| Compound | Symmetry | Theory | Remark | Result |
|---|---|---|---|---|
| BaCu$_2$Zn$_2$ | C2/c, No. 15 | DFT (r2SCAN) | - | V$_{zz}$(Ba) -6.23 ×10²¹ V/m²; quadrupole asymmetry parameter for barium 0.50; magnitude of e²qQ/h at the Ba site 35.6 MHz; highest pure quadrupole resonance frequency of barium 18.5 MHz; V$_{zz}$(Cu) 5.16 ×10²¹ V/m²; quadrupole asymmetry parameter for copper 0.66 |
| Hf$_2$Ir$_3$In$_2$ | R-3m, No. 166 | DFT (r2SCAN) | - | magnitude of e²qQ/h at the In site 176 MHz; highest pure quadrupole resonance frequency of indium 29.4 MHz |
| amorphous Co45Fe28B22Sc5 | - | DFT (r2SCAN) | a learned potential made the glass | harmonic vibrational heat capacity per unit mass at 500 K 0.501 kJ/(kg K); harmonic vibrational heat capacity per unit mass at 600 K 0.510 kJ/(kg K) |
| Mg2Cu6C | Fm-3m | rev-vdW-DF2 | - | ΔE$_f$ 0.19 eV atom⁻¹ |